Computed values

Task: estimate the r2SCAN result for NbZrC₂ (space group I4₁/amd, no. 141).
Answer: width of the hyperbolic range of photon energy 0.00 eV, chroma C* 9, lightness L* 62, redness a* 0.00, yellowness b* -9 and least plasma energy over polarisations 4.20 eV